Compound  Space group  Functional  Remark  Result
trigonal GaSb3As4  P-3m1  SevenNet-l3i5 (machine-learned potential)  -  unit cell volume (8 atoms) 194.0 Å³
SrHfPtAs2  I-4m2  hybrid DFT (HSE06)  -  unit cell volume 228.0 Å³; number of atoms in the cell 10
monoclinic GeSiC  Cm  DFT (PBEsol)  -  unit cell volume (12 atoms) 168.6 Å³; volume per atom 14.05 Å³
Ir5Pt  Cmmm  DFT (r2SCAN)  -  unit cell volume 173.6 Å³; number of formula units Z 2; volume per atom 14.47 Å³
ε-tetramanganese nitride  -  HSE03  -  unit cell volume (Z = 1) 68.03 Å³; volume per atom 13.61 Å³
monoclinic Ag2Sb2S3Te3  Cm  MACE-MPA-0 (machine-learned potential)  doubtful: it relaxed to a cell whose proportions differ from the given one's by over 8%  unit cell volume 624.2 Å³; number of atoms in the cell 20
tetragonal ZnPtSrAs2  I-4m2  DFT (PBEsol)  -  unit cell volume (10 atoms) 200.3 Å³
hexagonal AgLa3GeS7  P6_3  DFT (r2SCAN)  -  unit cell volume 559.8 Å³; number of atoms in the cell 24; volume per atom 23.33 Å³